Computed values

Within HSE06, the point defect $\mathrm{Si_{C}}$ in α-magnesium sesquicarbide (4g site at (0.21, 0.88, 0)) is found to have a (+1/0) CTL above the VBM of 0.45 eV and a (+1/0) CTL below the CBM of 1.97 eV.
The point defect $\mathrm{F_{S}}$ in Ag$_{2}$CdS$_{4}$Si in Pmn2$_{1}$ (Wyckoff site 2a, x = 0, y = 0.39, z = 0.87) was studied in HSE06, where its (+1/-1) CTL above the VBM equals 1.75 eV and its (+1/-1) CTL below the CBM equals 0.45 eV.